a constant relaxation time in r2SCAN with spin-orbit coupling gives copper(I) chloride (space group P-3m1, #164) (temperature: 600, doping: 21) a S (p-type, 10²¹ cm⁻³, 600 K, constant τ) of 298 μV/K.